formula  space group  functional  remark  result
Rh4GeAs3  Pm  DFT (r2SCAN)  -  elastic stiffness constant C46 0.6 GPa
SrLa2Ga4  Immm  DFT (r2SCAN)  -  elastic stiffness constant C11 100 GPa; elastic stiffness constant C12 27.0 GPa; elastic stiffness constant C13 30.8 GPa; elastic stiffness constant C22 85.2 GPa; elastic stiffness constant C23 27.9 GPa; elastic stiffness constant C33 97.2 GPa
dhcp palladium  #194  DFT (r2SCAN)  -  elastic stiffness constant C11 278 GPa; elastic stiffness constant C12 146 GPa; elastic stiffness constant C13 131 GPa; elastic stiffness constant C33 281 GPa; elastic stiffness constant C44 41.0 GPa
platinum tin sulfide (PtSnS4)  #12  r²SCAN+rVV10  -  elastic stiffness constant C11 37.6 GPa; elastic stiffness constant C12 17.9 GPa; elastic stiffness constant C13 19.3 GPa; elastic stiffness constant C22 171 GPa; elastic stiffness constant C23 40.1 GPa; elastic stiffness constant C33 157 GPa
Ba5PdSe4  I4/mmm  r²SCAN+rVV10  -  elastic stiffness constant C11 66.5 GPa; elastic stiffness constant C12 37.6 GPa; elastic stiffness constant C13 13.1 GPa; elastic stiffness constant C33 89.0 GPa; elastic stiffness constant C44 15.1 GPa; elastic stiffness constant C66 38.8 GPa
C4H5O4NS  #2  r²SCAN+rVV10  -  elastic stiffness constant C11 20.4 GPa; elastic stiffness constant C12 13.4 GPa; elastic stiffness constant C13 8.6 GPa; elastic stiffness constant C22 21.9 GPa; elastic stiffness constant C23 10.2 GPa; elastic stiffness constant C33 20.6 GPa
ZrTiMoRh intermetallic  #99  DFT (r2SCAN)  -  elastic stiffness constant C11 223 GPa; elastic stiffness constant C12 189 GPa; elastic stiffness constant C13 121 GPa; elastic stiffness constant C33 297 GPa; elastic stiffness constant C44 49.4 GPa; elastic stiffness constant C66 56.0 GPa
bobierrite (Mg3(PO4)2·8H2O)  -  r²SCAN+rVV10  -  elastic stiffness constant C11 128 GPa; elastic stiffness constant C12 26.1 GPa; elastic stiffness constant C13 43.4 GPa; elastic stiffness constant C22 80.4 GPa; elastic stiffness constant C23 17.3 GPa; elastic stiffness constant C33 127 GPa
magnesium manganese tungsten oxide (Mg2MnWO6)  #146  r²SCAN+U  -  elastic stiffness constant C11 267 GPa; elastic stiffness constant C12 116 GPa; elastic stiffness constant C13 81.8 GPa; elastic stiffness constant C33 243 GPa; elastic stiffness constant C44 58.5 GPa; elastic stiffness constant C14 17.1 GPa
tantalum gallium phosphide (Ta4GaP)  #124  DFT (r2SCAN)  -  elastic stiffness constant C11 358 GPa; elastic stiffness constant C12 155 GPa; elastic stiffness constant C13 155 GPa; elastic stiffness constant C33 318 GPa; elastic stiffness constant C44 114 GPa; elastic stiffness constant C66 128 GPa
PdCuZnAl  F-43m  DFT (r2SCAN)  -  elastic stiffness constant C11 168 GPa; elastic stiffness constant C12 143 GPa; elastic stiffness constant C44 89.8 GPa
CuZnP4O12  #15  DFT (r2SCAN)  -  elastic stiffness constant C44 41.9 GPa; elastic stiffness constant C55 38.1 GPa; elastic stiffness constant C66 38.9 GPa; elastic stiffness constant C15 0.9 GPa; elastic stiffness constant C25 -4.8 GPa; elastic stiffness constant C35 -7.7 GPa
FeGa2GeO6  C2/c  r²SCAN+U  -  elastic stiffness constant C11 306 GPa; elastic stiffness constant C12 108 GPa; elastic stiffness constant C13 129 GPa; elastic stiffness constant C22 303 GPa; elastic stiffness constant C23 129 GPa; elastic stiffness constant C33 331 GPa
Y2RuPt intermetallic  #123  DFT (r2SCAN)  -  elastic stiffness constant C11 185 GPa; elastic stiffness constant C12 89.7 GPa; elastic stiffness constant C13 88.9 GPa; elastic stiffness constant C33 196 GPa; elastic stiffness constant C44 47.8 GPa; elastic stiffness constant C66 40.1 GPa
Mg2CuZn2  Cmc21  DFT (r2SCAN)  -  elastic stiffness constant C44 39.4 GPa; elastic stiffness constant C55 50.7 GPa; elastic stiffness constant C66 49.0 GPa
CaNi4Si2  P42/mnm  DFT (r2SCAN)  -  elastic stiffness constant C11 205 GPa; elastic stiffness constant C12 111 GPa; elastic stiffness constant C13 127 GPa; elastic stiffness constant C33 241 GPa; elastic stiffness constant C44 95.8 GPa; elastic stiffness constant C66 111 GPa
LaCuZn2 intermetallic  #216  DFT (r2SCAN)  elastically unstable  elastic stiffness constant C11 105 GPa; elastic stiffness constant C12 54.6 GPa; elastic stiffness constant C44 -11.3 GPa
C18H12F4MnN2O6  P-1  r²SCAN+rVV10  -  elastic stiffness constant C11 25.8 GPa; elastic stiffness constant C12 20.4 GPa; elastic stiffness constant C13 19.5 GPa; elastic stiffness constant C22 68.9 GPa; elastic stiffness constant C23 43.5 GPa; elastic stiffness constant C33 46.0 GPa
Ta3V(PO4)6  #1  r²SCAN+U  -  elastic stiffness constant C24 8.0 GPa; elastic stiffness constant C25 -2.7 GPa; elastic stiffness constant C26 -1.2 GPa; elastic stiffness constant C34 -0.3 GPa; elastic stiffness constant C35 -0.9 GPa; elastic stiffness constant C36 0.5 GPa
cesium sodium vanadium fluoride (Cs2NaVF6)  #12  r²SCAN+U  -  elastic stiffness constant C46 -1.8 GPa
cobalt nickel antimonide (CoNiSb4)  #10  DFT (r2SCAN)  -  elastic stiffness constant C44 48.0 GPa; elastic stiffness constant C55 89.6 GPa; elastic stiffness constant C66 79.8 GPa; elastic stiffness constant C15 -1.8 GPa; elastic stiffness constant C25 -2.5 GPa; elastic stiffness constant C35 0.8 GPa
Sr2PN3  #63  DFT (r2SCAN)  -  elastic stiffness constant C11 188 GPa; elastic stiffness constant C12 80.9 GPa; elastic stiffness constant C13 49.6 GPa; elastic stiffness constant C22 166 GPa; elastic stiffness constant C23 53.4 GPa; elastic stiffness constant C33 279 GPa
silver gold sulfide (Ag2Au3S3)  #5  r²SCAN+rVV10  -  elastic stiffness constant C11 102 GPa; elastic stiffness constant C12 37.3 GPa; elastic stiffness constant C13 59.8 GPa; elastic stiffness constant C22 38.3 GPa; elastic stiffness constant C23 30.0 GPa; elastic stiffness constant C33 57.1 GPa
Bi2NiTeO8  #65  r²SCAN+U  -  elastic stiffness constant C11 285 GPa; elastic stiffness constant C12 17.4 GPa; elastic stiffness constant C13 166 GPa; elastic stiffness constant C22 318 GPa; elastic stiffness constant C23 66.3 GPa; elastic stiffness constant C33 273 GPa
BaB12H12  P31c  DFT (r2SCAN)  -  elastic stiffness constant C11 29.8 GPa; elastic stiffness constant C12 13.7 GPa; elastic stiffness constant C13 11.1 GPa; elastic stiffness constant C33 34.0 GPa; elastic stiffness constant C44 9.2 GPa; elastic stiffness constant C15 -0.5 GPa
In5As3S3  Pmm2  r²SCAN+rVV10 and r²SCAN  -  elastic stiffness constant C44 14.0 GPa; elastic stiffness constant C55 25.6 GPa; elastic stiffness constant C66 4.3 GPa
Ca2MgIn9 intermetallic  #123  DFT (r2SCAN)  -  elastic stiffness constant C11 61.8 GPa; elastic stiffness constant C12 31.0 GPa; elastic stiffness constant C13 34.4 GPa; elastic stiffness constant C33 59.4 GPa; elastic stiffness constant C44 19.7 GPa; elastic stiffness constant C66 20.2 GPa
FePd4 intermetallic  #87  DFT (r2SCAN)  -  elastic stiffness constant C16 -25.6 GPa
YAuBi2 intermetallic  #129  r²SCAN+rVV10  -  elastic stiffness constant C11 100 GPa; elastic stiffness constant C12 53.4 GPa; elastic stiffness constant C13 63.1 GPa; elastic stiffness constant C33 94.0 GPa; elastic stiffness constant C44 23.0 GPa; elastic stiffness constant C66 27.5 GPa
RbSb2Se4  P-1  r²SCAN+rVV10  -  elastic stiffness constant C45 -2.9 GPa; elastic stiffness constant C46 4.8 GPa; elastic stiffness constant C56 -2.6 GPa
Sr6YAl(BO3)6  #148  DFT (r2SCAN)  -  elastic stiffness constant C11 148 GPa; elastic stiffness constant C12 49.8 GPa; elastic stiffness constant C13 61.3 GPa; elastic stiffness constant C33 211 GPa; elastic stiffness constant C44 47.5 GPa; elastic stiffness constant C14 0.0 GPa
HfTi3 intermetallic  #63  DFT (r2SCAN)  -  elastic stiffness constant C44 51.8 GPa; elastic stiffness constant C55 51.2 GPa; elastic stiffness constant C66 50.5 GPa